First-principles data

Formula & Space group & Case & Theory & Remark & net spin moment at charge +4 [Bohr magnetons] \\
\hline
monoclinic HfO2 & P21/c & Ca on Hf's site next to S on O's site & HSE06 & Ca_Hf–S_O(+4) may not be converged & 0 \\